Simulation summary

At the r2SCAN level, TiNb2V (P4/mmm, no. 123) shows an electric field gradient asymmetry η at the vanadium nucleus of 0.00, a size of the V NMR quadrupolar coupling C_Q of 0.247 MHz and a highest nuclear quadrupole resonance frequency of vanadium of 0.053 MHz.